Simulation summary

| Crystal | Symmetry | System | Theory | Adsorption energy of OH by HSE06 [eV] |
|---|---|---|---|---|
| K2TiSi3O9 | P63/m | (10-10) surface, slab: large | the study of adsorption in HSE06 (starting from r2SCAN's structures) | 1.58 |